When orthorhombic La$_2$ZrTe$_5$ (Pnma) is calculated with HSE06, the calculated energy gap is 0.85 eV.

We ran optPBE-vdW on tetragonal ordered AlP$_{0.5}$Sb$_{0.5}$ (P$\bar{4}$m2) (+2% biaxial strain parallel to (110), zero out-of-plane strain) and found that its calculated energy gap is 0.64 eV.